With r²SCAN, we obtain for Ga4In2O9 in P-3c1 a cell volume (Z = 2) of 320.1 Å³ and a volume per atom of 10.67 Å³.
Calculations on MgCa3O in Pm-3m with HSEsol+SOC yield a cell volume V (Z = 1) of 119.7 Å³ and a volume per atom of 23.94 Å³.
With GGA-PBEsol, we obtain for ordered Sc0.75In0.25N in R-3m a conventional cell volume (hexagonal axes, 24 atoms) of 276.9 Å³ and a volume per atom of 11.54 Å³.
With EAM (force field), we obtain for CoNi2Pt3Cu6 in C2/m a conventional cell volume of 291.0 Å³ and a number of atoms in the cell of 24.